Computed values

1. In₄PbBi₃ intermetallic in I4/mcm: r²SCAN+rVV10 G-modulus 11.6 GPa, Young's modulus (Y) 32.0 GPa, Poisson coefficient 0.38, D_calc 9.23 g/cc, inverse volume compressibility 45.2 GPa, universal anisotropic index 3.6
2. Hf₃Fe₂Ir intermetallic in P4/mmm: r²SCAN G-modulus 75.1 GPa, Young's modulus (Y) 197 GPa, Poisson coefficient 0.31, D_calc 14.3 g/cc, inverse volume compressibility 175 GPa, universal anisotropic index 0.02
3. Y4Mg3In in R-3m: r²SCAN G-modulus 30.5 GPa, Young's modulus (Y) 75.9 GPa, Poisson coefficient 0.24, D_calc 4.14 g/cc, inverse volume compressibility 49.3 GPa, universal anisotropic index 2.3
4. strontium indium oxide Sr₆In₂O in Fm3̄m: r²SCAN G-modulus 10.0 GPa, Young's modulus (Y) 26.9 GPa, Poisson coefficient 0.34, D_calc 4.24 g/cc, inverse volume compressibility 28.0 GPa, universal anisotropic index 14
5. La₃Mg₂In intermetallic in Cmmm: r²SCAN G-modulus 21.0 GPa, Young's modulus (Y) 53.2 GPa, Poisson coefficient 0.27, D_calc 5.12 g/cc, inverse volume compressibility 38.3 GPa, universal anisotropic index 2.9
6. thallium rhenium fluoride Tl₂ReF₆ in P3̄m1: r²SCAN G-modulus 11.3 GPa, Young's modulus (Y) 30.6 GPa, Poisson coefficient 0.35, D_calc 7.87 g/cc, inverse volume compressibility 33.6 GPa, universal anisotropic index 0.22
7. phenakite-type Be₂GeO₄: r²SCAN G-modulus 88 GPa, Young's modulus (Y) 225 GPa
8. rubidium nickel sulfide Rb₂Ni₃S₄ in Fmmm: r²SCAN G-modulus 12.8 GPa, Young's modulus (Y) 33.5 GPa, Poisson coefficient 0.31, D_calc 3.93 g/cc, inverse volume compressibility 23.9 GPa, universal anisotropic index 2.3
9. CaNi₂O₁₄P₄ in P1: r²SCAN+U G-modulus 38.1 GPa, Young's modulus (Y) 96.5 GPa, Poisson coefficient 0.26, D_calc 3.38 g/cc, inverse volume compressibility 64.6 GPa, universal anisotropic index 1.2
10. ZrPd5Al in P4/mmm: r²SCAN G-modulus 68.2 GPa, Young's modulus (Y) 180 GPa, Poisson coefficient 0.32, D_calc 9.63 g/cc, inverse volume compressibility 165 GPa, universal anisotropic index 0.25
11. Y4Ir7Sn6 in Im-3m: r²SCAN G-modulus 89.3 GPa, Young's modulus (Y) 224 GPa, Poisson coefficient 0.25, D_calc 12 g/cc, inverse volume compressibility 151 GPa, universal anisotropic index 0.00
12. scandium gallium nitride Sc₆Ga₂N in Fm3̄m: r²SCAN G-modulus 48 GPa, Young's modulus (Y) 120 GPa
13. Ti6VRh5 in Cmmm: r²SCAN G-modulus 59.3 GPa, Young's modulus (Y) 162 GPa, Poisson coefficient 0.36, D_calc 8.07 g/cc, inverse volume compressibility 198 GPa, universal anisotropic index 0.23
14. AgCuHgS₄Si in I4̄: r²SCAN+rVV10 G-modulus 20 GPa, Young's modulus (Y) 56 GPa
15. Ir₅In₂Sn₅ intermetallic in I4mm: r²SCAN G-modulus 64.2 GPa, Young's modulus (Y) 169 GPa, Poisson coefficient 0.32, D_calc 12.4 g/cc, inverse volume compressibility 154 GPa, universal anisotropic index 0.26
16. HfTi₂Zn₉ intermetallic in R3̄m: r²SCAN G-modulus 70.4 GPa, Young's modulus (Y) 176 GPa, Poisson coefficient 0.25, D_calc 8.00 g/cc, inverse volume compressibility 118 GPa, universal anisotropic index 0.05
17. Y3ScPd4 in Pmmm: r²SCAN G-modulus 35.4 GPa, Young's modulus (Y) 95.1 GPa, Poisson coefficient 0.34, D_calc 7.45 g/cc, inverse volume compressibility 101 GPa, universal anisotropic index 0.07
18. sodium gallium lead antimonide NaGa₄PbSb₃ in P4̄3m: r²SCAN+rVV10 G-modulus 31 GPa, Young's modulus (Y) 75 GPa
19. strontium tungsten oxide Sr₃WO₆ in P2₁/c: r²SCAN G-modulus 53.8 GPa, Young's modulus (Y) 140 GPa, Poisson coefficient 0.30, D_calc 6.11 g/cc, inverse volume compressibility 117 GPa, universal anisotropic index 0.43
20. As₄GeSe₈ in F4̄3m: r²SCAN+rVV10 G-modulus 6.3 GPa, Young's modulus (Y) 18.1 GPa, Poisson coefficient 0.42, D_calc 5.05 g/cc, inverse volume compressibility 40.1 GPa, universal anisotropic index 2.8
21. BaPd3Ag2 in Cmmm: r²SCAN G-modulus 36 GPa, Young's modulus (Y) 96 GPa
22. Mg₂ZrCo intermetallic in P4mm: r²SCAN G-modulus 46.1 GPa, Young's modulus (Y) 111 GPa, Poisson coefficient 0.21, D_calc 4.29 g/cc, inverse volume compressibility 61.9 GPa, universal anisotropic index 0.40
23. chalcopyrite AgAlSe₂: r²SCAN+rVV10 G-modulus 16 GPa, Young's modulus (Y) 44 GPa
24. yttrium gallium silicide YGaSi in Imma: r²SCAN G-modulus 60.0 GPa, Young's modulus (Y) 147 GPa, Poisson coefficient 0.23, D_calc 5.22 g/cc, inverse volume compressibility 86.6 GPa, universal anisotropic index 0.27